Calculated properties

1. BaO (P63/mmc, #194): r2SCAN+rVV10 bulk modulus divided by modulus of rigidity 4.76, longitudinal speed of sound 3.94 km/s, S-wave velocity VS 1.60 km/s, average sound velocity 1.81 km/s, Debye characteristic temperature 185 K, minimum lattice contribution to the thermal conductivity 0.47 W/(m K) [experimental value: BaO (rock salt, Fm-3m): longitudinal speed of sound 4.489 km/s (280 K, adiabatic, Hill average of single-crystal constants, ultrasonic pulse), transverse speed of sound 2.43 km/s (298 K, adiabatic, Hill average of single-crystal constants, ultrasonic pulse), Debye temperature 297 K (296 K, from elastic constants, Hill average of single-crystal constants)]
2. Y3Mg3CuGa2 (P-62m, #189): r²SCAN ρ × λ (worst axis) 73.7 ×10⁻¹⁶ Ω m²
3. La2AgCuO2Te2 (P-4m2, #115): r²SCAN (remark: signs depend on the cell's orientation) r13 (electronic contribution) 0.03 pm/V, r51 (electronic contribution) 0.04 pm/V
4. YNiGa (Pnma, #62): r²SCAN E_form -0.66 eV per atom
5. La7Mo7O30 (R-3): r2SCAN+U (remark: the magnetic order is undecided) net magnetization 0.07 μB per atom
6. CrVO4-type FePO4, calculated at 300 K: r2SCAN+U third-order force as a percentage of the second-order force for classical thermal displacements 12, percentage contribution of four-phonon processes to the scattering of heat-carrying phonons 7, percentage contribution of tunneling to thermal conductivity 4
7. tetragonal InGaAs2(001) [zincblende (100)]/tetragonal ZnSnP2(100), lattice match 2: r2SCAN+rVV10 min. cross-interface atomic distance 2.36 Å
8. TiC(10-10) surface (P63/mmc, #194): r²SCAN surface energy σ 2.03 J/m² [experimental value: TiC (Fm-3m): mean surface energy 1.19 J/m² (face)]
9. Na6SrBr8 (Fm-3m): HSE theoretical smallest direct band-gap energy Eg,dir 5.50 eV, bandgap calculated with spin–orbit coupling (SOC) 5.31 eV, theoretical SOC-corrected minimum direct gap 5.31 eV
10. Zn4B6O13(110) surface (I-43m, #217), terminated by half a layer of B, with 2 O beneath, from the bulk band edges: r²SCAN E_vac − E_CBM 3.74 eV
11. Cu2HfTeSeS (C2/m, #12): r²SCAN occupied Te 5p band center relative to the valence band maximum -3.76 eV, occupation n_4p per Se atom 4.6, occupied Se 4p band center relative to the valence band maximum -3.86 eV, occupation n_3p per S atom 4.7, occupied S 3p band center relative to the valence band maximum -4.13 eV
12. Er2Mo2C3 (C2/m, #12): r²SCAN average Bader volume of Er 14.8 Å^3, average Bader volume of Mo 16.1 Å^3, average Bader volume of C 13.1 Å^3
13. Fe2NiAs (I4/mmm, #139): r²SCAN net magnetization 1.49 μB per atom
14. LaNi4As2 (R-3m, #166): r²SCAN mean Bader charge on lanthanum atoms 1.50 e, mean Bader charge on nickel atoms -0.02 e, mean Bader charge on arsenic atoms -0.70 e
15. Zr15WN16 (Im-3m), (310) surface: r²SCAN surface energy σ 2.02 J/m²
16. C6H18ClN3O7S (P31c, #159): r2SCAN+rVV10 effective mass of conduction electrons within the a–b plane 0.50 mₑ, effective electron mass in the c direction 0.63 mₑ
17. Pd4Pt3Ag (C2/m, #12): r2SCAN+SOC μ_orb of Ag (spins ∥ b) 0.000 Bohr magnetons
18. NaRuBi2O6 (P21/c), (001) surface, 16.0 Å film: r²SCAN (remark: not the ground state) E_vac − E_CBM 4.06 eV
19. hexagonal MnBi(10-10)/orthorhombic K2PtS2(001): r2SCAN+rVV10 smallest cross-interface atomic separation 3.52 Å, dipole potential step across the interface 2.28 eV
20. Ca3In2As4 (Pnnm, #58), mobile holes (h⁺): HSE06+SOC max. power factor/τ (Seebeck magnitude ≥ 100 μV/K, T = 600 K) 7.1 ×10¹⁰ W/(m K² s), max. power factor/τ (Seebeck magnitude ≥ 100 μV/K, T = 900 K) 15 ×10¹⁰ W/(m K² s)
21. PaNpO6 (I4/mmm, #139): r²SCAN electric field gradient Vzz at Pa -10.8 ×10²¹ V/m², EFG asymmetry parameter η at the Pa site 0.00, electric field gradient Vzz at Np -49.9 ×10²¹ V/m², EFG asymmetry parameter η at the Np site 0.00
22. Tl4PbCdO8 (R3m, #160): r²SCAN abs. cross section per particle volume (small sphere in water, 400–700 nm) 3.7 μm²/μm³, abs. cross section per particle volume (small sphere in water, 700–1350 nm) 19 μm²/μm³
23. half-Heusler ThRhSb: r2SCAN+SOC (remark: The undoped crystal's own electrons and holes change the coefficient by 10 μV/K or more up to 10¹⁹ per cm³ at 900 K, and the second set's often at heavier doping and lower temperature too. Those values hang on the gap, and on giving electrons and holes the same relaxation time. HSE06 gives these bands a gap of 1.15 eV) intrinsic Seebeck coefficient at 600 K -100 uV/K, intrinsic Seebeck coefficient at 900 K -76 uV/K
24. YAl3N4 (Cm, #8), Al-on-Y antisite (Al_Y): r2SCAN with HSE06 band edges (remark: Its formation energy is below zero at every Fermi level, so either the crystal takes up this defect in bulk, or a competing phase that would limit it isn't listed) emission bandwidth at room temperature for electron capture by a center of charge +1 0.58 eV